Computed values

[r2SCAN+rVV10 with HSE06 band edges] Ca2SiSe4 in Pnma, No. 62, fluorine incorporated on the selenium sublattice (FSe), site 4c at 0.41 0.25 0.25, in the growth that favours it most (remark: further charges may be stable): defect formation energy at the valence band maximum (q = +1) = -0.15 eV, defect formation energy at the valence band maximum (q = 0) = 1.94 eV, defect formation energy at the valence band maximum (q = -1) = 3.87 eV
[HSE06] Bi2Te2O5(TeO3)2 in P21/c, C on O's site, site 4e at 0.24 0.17 0.39: (4+/3+) defect level above the top of the valence band = 1.81 eV, (4+/3+) defect level below the bottom of the conduction band = 2.25 eV, (3+/2+) defect level above the top of the valence band = 2.06 eV, (3+/2+) defect level below the bottom of the conduction band = 2.01 eV
[r2SCAN] HoKSiS4 in P2_1, No. 4: Bader volume averaged over K sites = 22.2 Å3, Bader volume averaged over Ho sites = 15.4 Å3, Bader volume averaged over Si sites = 5.3 Å3, Bader volume averaged over S sites = 32.3 Å3
[r2SCAN] Pt5NbTi4 in P4/mmm, No. 123: DOS at E_F with SOC = 0.61 per eV per atom, cohesive energy including spin-orbit coupling = 5.99 eV atom⁻¹
[r2SCAN] Th2Zn17 in R-3m, (0001) surface: surface energy γ = 1.2 J/m^2
[r2SCAN] Y4GaSbS9 in Aea2: ΔE_hull = 0.0 meV atom⁻¹, energy of cohesion = 5.03 eV atom⁻¹, theoretical density = 4.19 g cm⁻³, formation energy with SOC = -1.798 eV atom⁻¹ [lab value: Y4GaSbS9 (orthorhombic): density 4.269 g/cm³ (X-ray density)]
[r2SCAN] Hg2Rb in Imma, No. 74: small-sphere absorption in water over the 400–700 nm range = 12 μm²/μm³, small-sphere absorption in water over the 700–1350 nm range = 22 μm²/μm³
[r2SCAN] Ba3Ga2Al3 in P63/mmc, (0001) surface, ending in half a plane of Ba over Ga: surface energy γ = 0.4 J/m^2
[r2SCAN] In2Pt2CdMg in P-4m2, No. 115, +2% biaxial strain in the (001) plane: atomic volume = 22 Å³/atom
[r2SCAN+rVV10] PuSb in P4/mmm, 121Sb Mössbauer spectrum: antimony isomer shift referenced to InSb = 0.61 mm/s, eQV_zz(Sb) = 3.14 mm/s, principal EFG component V_zz at the Sb site = -7.16 ×10²¹ V/m², asymmetry parameter of the electric field gradient at Sb = 0.00
[r2SCAN] LaYIrGe2 in C2/m: stiffness matrix element C11 = 128 GPa, stiffness matrix element C12 = 64.1 GPa, stiffness matrix element C13 = 56.2 GPa, stiffness matrix element C22 = 155 GPa, stiffness matrix element C23 = 80.5 GPa, stiffness matrix element C33 = 139 GPa
[HSE06] SnNa8P4 in Fd-3m, No. 227: theoretical smallest direct band-gap energy E_g,dir = 1.36 eV, bandgap calculated with spin–orbit coupling (SOC) = 1.32 eV, theoretical min. direct gap (incl. SOC) = 1.34 eV
[r2SCAN+rVV10] SnMg2SiAs4 in I-4, No. 82: bulk modulus K = 61 GPa
[r2SCAN] SrLaRh2O6 in Pmn21: magnetization = 0.095 T, spin polarisation at the Fermi level = -98 %
[PET-OMAD-S (machine-learned potential)] AlRh2Ta(110) slab in P4/mmm, No. 123, 4.1 Å film: surface energy γ = 2.3 J/m^2
[PBEsol] Os3Ge in Pm-3m: magnetic moment = 0.2 μB per atom
[r2SCAN] AgPd2Mg8 in C2/m, No. 12: interband imaginary permittivity ε″ at 0.5 eV = 77, interband imaginary permittivity ε″ at 0.75 eV = 31, interband imaginary permittivity ε″ at 1 eV = 21, interband imaginary permittivity ε″ at 1.25 eV = 18, interband imaginary permittivity ε″ at 1.5 eV = 17, interband imaginary permittivity ε″ at 2 eV = 21
[r2SCAN] Ca3Lu4O9 in R3 (remark: without LO-TO splitting): highest phonon wavenumber at q = 0 (without LO–TO splitting) = 670 cm⁻¹
[r2SCAN] In2Ag2GeO6 in C2/m, No. 12: E_form = -1.3 eV atom⁻¹
[r2SCAN] Al9Pt3Sr2 in C2/c, No. 15: Pt 5d orbital occupancy per atom = 9.0, E_F-referenced center of mass of the occupied Pt 5d partial DOS = -4.38 eV, Al 3p orbital occupancy per atom = 2.3, E_F-referenced center of mass of the occupied Al 3p partial DOS = -3.51 eV
[r2SCAN shifted to the HSE06 gap] RaH2F4 in Fddd, No. 70: lowest photon energy with direct absorption coefficient α_dir ≥ 1 μm⁻¹ = 9.09 eV, theoretical absorption onset relative to the band gap = 0.19 eV, lowest photon energy with direct absorption coefficient α_dir ≥ 10 μm⁻¹ = 9.91 eV, direct-transition absorption coefficient α(589 nm) = 0.00 per μm, η_max of an ideal 0.5 μm thick solar cell (direct transitions only) = 0.0 %
[HSE06 + spin-orbit coupling] K2S in Fm-3m, electrons: S (900 K, doping 1e+18 cm⁻³) = -510 μV K⁻¹, S (900 K, doping 1e+19 cm⁻³) = -314 μV K⁻¹, S (900 K, doping 1e+20 cm⁻³) = -137 μV K⁻¹
[r2SCAN+rVV10] tetragonal CoPt(101) grown on orthorhombic GeF2(101): shortest interfacial contact distance = 2.16 Å, interface dipole barrier = 0.844 eV
[mBEEF] VCsI3 in P6_3/mmc, No. 194 (remark: not the ground state): highest spin magnetic moment among all atomic sites = 2.703 μ_B [lab value: ordered moment 1.6 μB (CsNiCl3 type, for V, extrapolated to 0 K)]